DFT results

Compound  Symmetry  System  Functional  Remark  Result  lab value
Zr2NiSi  P21/m  -  r2SCAN meta-GGA  metallic, and in good metals electrons carry most of the heat  electronic thermal conductivity by Wiedemann Franz at 300 K 12 W/(m K); bulk over shear modulus 2.16; longitudinal sound speed 6.02 km/s; transverse sound speed 3.22 km/s; mean sound speed 3.60 km/s; Debye temperature 413 K; minimum lattice thermal conductivity 1.0 W/(m K)  -
Al₆PtLa  P4/mmm, No. 123  -  r2SCAN meta-GGA  -  field gradient Vzz (La) 8.44 ×10²¹ V/m²; field gradient's asymmetry (La) 0.00; quadrupole coupling size (La) 42.0 MHz; highest NQR line (La) 9.00 MHz  -
Ca10V6O25  P-6  (10-10) surface  r2SCAN meta-GGA  -  surface energy 0.72 J/m2  -
CdZnTeSe  R3m  holes  HSE06 + SOC  -  Seebeck coefficient at 600 K (doping 1e+18 per cm³) 505 μV/K; Seebeck coefficient at 600 K (doping 1e+19 per cm³) 314 μV/K; Seebeck coefficient at 600 K (doping 1e+20 per cm³) 159 μV/K; Seebeck coefficient at 600 K (doping 1e+21 per cm³) 56 μV/K  -
Pd₃Sr₂Ge  R-3m, No. 166  neutral Ge_Pd, 24-atom cell  HSE06 hybrid DFT  -  density of states within about 0.4 eV of the Fermi level 0.342 states/eV per atom  -
AuPt₃B  C2/m, No. 12  -  r2SCAN meta-GGA  -  permittivity at 633 nm (ε1) -8.8; permittivity at 633 nm (ε2) 16  -
YHBr₂  P6₃/mmc, No. 194  -2.4% biaxial strain in the (0001) plane  DFT-LDA  -  volume 20.0 Å³/atom  -
NaGaGeSeS3  P1  -  DFT (PBEsol)  -  volume 24.7 Å³/atom  -
SnTiZrC  P-3m1, No. 164  -  r2SCAN meta-GGA  -  permittivity at 633 nm (ε1) 5.4; permittivity at 633 nm (ε2) 18  -
Ba2PdIn7  P-4m2  -  r2SCAN meta-GGA  -  volume 28.7 Å³/atom  -
ZrScCuS₄  Imma, No. 74  electron carriers  HSE06 + SOC  -  highest power factor over relaxation time (with a coefficient of at least 100 microvolt per K, 300 K) 2.1 ×10¹⁰ W/(m K² s); highest power factor over relaxation time (with a coefficient of at least 100 microvolt per K, 600 K) 6.0 ×10¹⁰ W/(m K² s)  -
CdSr₄S₅  I4/mmm, No. 139  -  HSE06 hybrid DFT  -  calculated band gap 2.48 eV  -
augelite (Al₂PO₇H₃)  -  -  r2SCAN meta-GGA  -  electron mass (at 12° from [10−1]) 0.51 m_e; electron mass (across that direction) 0.49 m_e  -
AlPtTi  P-62m, No. 189  -  r2SCAN meta-GGA  -  states at Fermi level with spin-orbit coupling 0.37 per eV per atom; cohesive energy with spin-orbit coupling 5.43 eV/atom  -
La8RuRh3  C222  -  r2SCAN meta-GGA  -  bulk modulus 31 GPa  -
Hf3As  C2/c  -  r2SCAN meta-GGA  -  states at Fermi level with spin-orbit coupling 0.51 per eV per atom  -
cubic ThO₂  -  -  vdW-DF3-opt2  -  energy of formation -4.12 eV/atom  formation enthalpy -4.2369 eV/atom (fluorite, 298 K, combustion calorimetry)
Zn₇Mg₂Ca₃  R-3m, No. 166  -  r2SCAN meta-GGA  -  permittivity at 633 nm (ε1) -15; permittivity at 633 nm (ε2) 13  -
Sn₄AsTe₇  P-3m1, No. 164  -  r²SCAN+rVV10  -  unscreened plasma energy of free electrons 2.69 eV; least unscreened plasma energy over polarisations 2.02 eV; lowest plasmon 15.82 eV; sunlight absorbed by an opaque piece 43 %; daylight through a 10 nm film 16 %; width of hyperbolic range 0.00 eV  -
HfPu₂Cs₃Te₆  C2/m, No. 12  -  r²SCAN+rVV10  -  energy above hull 17 meV/atom; cohesive energy 3.96 eV/atom; density 6.51 g/cm³; formation energy with spin-orbit coupling -1.307 eV/atom  -
86.4SnO₂–13.6Ga₂O₃ glass (mol%)  -  -  r²SCAN+rVV10  a learned potential made the glass  Cahill-Pohl minimum thermal conductivity at 300 K 1.0 W/(m K); Cahill-Pohl minimum thermal conductivity at high temperature 1.1 W/(m K); longitudinal speed of sound 5.40 km/s; transverse speed of sound 2.83 km/s  -
43.6SiO₂–21.2Al₂O₃–35.2HfO₂ glass (mol%)  -  -  r²SCAN+rVV10  a learned potential made the glass  harmonic heat capacity (100 K) 0.166 J/(g K); harmonic heat capacity (150 K) 0.262 J/(g K); harmonic heat capacity (200 K) 0.343 J/(g K); harmonic heat capacity (250 K) 0.409 J/(g K); harmonic heat capacity (300 K) 0.461 J/(g K); harmonic heat capacity (400 K) 0.535 J/(g K)  -
Ga₂Pt₂MgSc  P-3m1, No. 164  -  r2SCAN meta-GGA  -  states at Fermi level with spin-orbit coupling 0.42 per eV per atom  -
MnFe2Si3  Cmmm  on the lattice of MnFe2Ge3  DFT (PBEsol)  -  longitudinal speed of sound in a polycrystal 6.938 km/s; transverse speed of sound in a polycrystal 4.144 km/s; elastic Debye temperature 566.1 K  -